With r²SCAN+rVV10, we obtain for an anti-ThCr2Si2-type Gd2BiO2 (001)/cubic ZnSe (110) stack (remark: this method failed a lab check: work of separation) a work of separation per unit area of 1.67 J m⁻². Calculations on CuPd4Mo [Pmmm, no. 47] with r2SCAN (remark: metallic, and in good metals electrons carry most of the heat) yield a B/G of 3.77, a longitudinal speed of sound of 4.94 km/s, a transverse speed of sound of 2.19 km/s, an average speed of sound of 2.47 km/s, a Debye temperature (ΘD) of 302 K and a minimum lattice contribution to the thermal conductivity of 0.88 W/mK. With HSE06, we obtain for H_i in InBiSe3 [R3m, no. 160] an ε(+/0) − Ev of 1.22 eV and an Ec − ε(+/0) of 0.00 eV. With r2SCAN, we obtain for V3Te4 [C2/m] a plasma frequency ωp of 1.69 eV, an rms band velocity at the Fermi level of 2.06 ×10⁵ m/s, a ρλ of 40.3 ×10⁻¹⁶ Ω m², a lowest Drude plasma frequency of 1.36 eV, a largest principal plasma frequency of 2.00 eV and a ρλ product along the best axis of 26.7 ×10⁻¹⁶ Ω m². With r²SCAN+rVV10, we obtain for SnRbBrCl2 [P21/m, no. 11] a Rb 4p electron count per atom (filled states) of 6.0, an occupied Rb 4p band centre relative to the VBM of -9.53 eV, a Sn 5s electron count per atom (filled states) of 1.8, an occupied Sn 5s band centre relative to the VBM of -4.67 eV, a Sn 5p electron count per atom (filled states) of 1.6 and a Br 4p electron count per atom (filled states) of 5.5. With r²SCAN+rVV10, we obtain for C10H12CuN8S2 [P21/c, no. 14] a mh* (11° from c) of 7.2 m_0, a mh* along b of 7.9 m_0 and a hole effective mass at 11° from the a* axis of 24 m_0. With r²SCAN+U, we obtain for W2AlMnO8 [Pc, no. 7] a bulk modulus B of 186 GPa. Calculations on Sn2LaSb [P4/mmm, no. 123] with HSE06 (remark: doubtful) yield an average band velocity magnitude at EF of 7.392 10⁵ m/s. With r2SCAN, we obtain for CuHf2 [C2/m, no. 12] an electric field gradient Vzz at Cu of 6.12 ×10²¹ V/m², a quadrupole asymmetry parameter for copper of 0.51, a magnitude of the Cu quadrupole coupling constant of 32.6 MHz and a highest zero-field quadrupole resonance frequency of the Cu nuclei of 17.0 MHz. With PET-OMAD-S (machine-learned potential), we obtain for In2Ti5Sb(100) surface [I4/mmm, no. 139] (8.3-Å-thick slab) a surface energy γ of 1.39 J m⁻². Calculations on Ga4Ru3Sc [Pmma, no. 51] with r2SCAN yield a CIELAB lightness L* of 78, an a* coordinate in CIELAB color space of -2, a color parameter b* of 6 and a C*ab of 6. With r²SCAN+rVV10, we obtain for BiTeSe [C2/m, no. 12] a phonon cutoff frequency of 198 cm^-1, a maximum ωLO(Γ) of 190 cm^-1, a phonon band centre of 97 cm^-1, a Debye temperature from the mean phonon frequency of 187 K, a largest frequency gap in the phonon band structure of 33 cm^-1 and a ZPE of 18.1 meV per atom.